First-principles data

## NaNbS₃ (R3c)
r2SCAN+rVV10 results
energy of formation: -1.08 eV/atom

## SrCaGa₈ (Cmmm)
PBE+D4 results
remark: doubtful: it includes the strain energy of another functional's geometry
energy of formation: -0.37 eV/atom

## RbLuSe2 (R-3m)
r2SCAN+rVV10 results
energy of formation: -1.97 eV/atom

## TlBiTe₂ (R3̄m)
rev-vdW-DF2 results
energy of formation: -0.29 eV/atom

## NiBi₆Br (Cm)
r2SCAN+rVV10 results
energy of formation: -0.10 eV/atom

## Al₃Pt (Pm3̄n)
DFT-PBEsol results
energy of formation: -0.53 eV/atom

## Ca₃PbS₄ (R3̄m)
DFT-HSE06 results
energy of formation: -1.87 eV/atom

## Nd₂TiO₂Se₃ (Cmcm)
DFT-r2SCAN results
energy of formation: -2.60 eV/atom

## NH₄FeF₄ (I4̄c2)
r2SCAN+rVV10 results
energy of formation: -1.66 eV/atom

## Ra₃NiO₅ (I4/mcm)
r2SCAN+U results
energy of formation: -2.11 eV/atom

## Ti2Ni2InSb (P-4m2)
DFT-r2SCAN results
energy of formation: -0.55 eV/atom

## LaMg₂ScO₅ (Cmcm)
DFT-r2SCAN results
energy of formation: -3.32 eV/atom

## LuYTe₃ (R3̄)
r2SCAN+rVV10 results
energy of formation: -1.60 eV/atom

## ZnMo₂O₂(P₂O₇)₂ (P4̄2₁c)
r2SCAN+U results
energy of formation: -2.22 eV/atom

## TbMgPt (P-62m)
DFT-r2SCAN results
energy of formation: -1.03 eV/atom

## Ni₅Ge₃ (C2/c)
DFT-r2SCAN results
energy of formation: -0.27 eV/atom